DFT results

HSE06 gives Ca2Si3O8 (C2/m) ((001) in-plane biaxial strain of -0.5%) a longest Ca bond length in the first coordination shell of 2.447 Å and an ε_⊥ (normal to the (001) plane) of 0.396 %.